r2SCAN gives EuTa3N5 (Cmcm, no. 63) a volume of the unit cell of 428.4 Å³, a number of formula units Z of 4 and a volume per atom of 11.90 Å³.
HSE06 gives Pd2B (I4/mcm) a cell volume of 139.9 Å³ and a number of atoms in the cell of 12.
PBEsol predicts that γ-TiCu (P4/nmm) has a unit cell volume of 55.20 Å³ and a number of atoms in the cell of 4.
r2SCAN predicts that K2Ni2NpS4 (C2/m, no. 12) has a cell volume V of 392.9 Å³ and a number of atoms in the cell of 18.
r2SCAN gives Nb6PtAu (Pm-3, no. 200) a cell volume of 140.2 Å³ and a number of formula units Z of 1.
M06-SX gives AgCuCdGeS4 (I-4, no. 82) a cell volume V of 341.7 Å³, a number of atoms in the cell of 16 and a volume per atom of 21.36 Å³.
r2SCAN predicts that Pb2Zn2SSe3 (Pm, no. 6) has a cell volume V of 212.4 Å³ and a number of formula units Z of 1.
r²SCAN0 predicts that thallium(I) borohydride (F-43m, no. 216) has a unit cell volume of 313.9 Å³ and a number of formula units Z of 4.